{"formula": "Fe2TaZr", "sg": "#225", "xc": "r2SCAN meta-GGA", "states at Fermi level with spin-orbit coupling [per eV per atom]": 0.64, "cohesive energy with spin-orbit coupling [eV/atom]": 5.60}
{"formula": "Ba2H6NaTc", "sg": "#225", "xc": "r2SCAN meta-GGA", "field gradient Vzz (Na) [×10²¹ V/m²]": 0.00, "field gradient Vzz (Ba) [×10²¹ V/m²]": 0.00, "field gradient Vzz (Tc) [×10²¹ V/m²]": 0.00, "field gradient Vzz (H) [×10²¹ V/m²]": 0.84, "field gradient's asymmetry (H)": 0.00, "quadrupole coupling size (H) [MHz]": 0.058}
{"formula": "Co5FeGa2", "sg": "#139", "xc": "r2SCAN+rVV10", "largest atomic moment [μB]": 3.03, "magnetisation [T]": 1.38, "size of the spin polarisation at Fermi level [%]": 21, "lead of parallel spins over the best other order [meV per magnetic atom]": 23}
{"formula": "Li2N4ReSc", "sg": "#24", "xc": "r2SCAN shifted to the HSE06 gap", "onset of direct absorption at 1 per μm [eV]": 3.43, "calculated onset above band gap [eV]": 0.26, "onset of direct absorption at 10 per μm [eV]": 3.77, "direct absorption at 589 nm [per μm]": 0.00, "efficiency of an ideal solar cell 0.5 μm thick by direct absorption [%]": 1.6}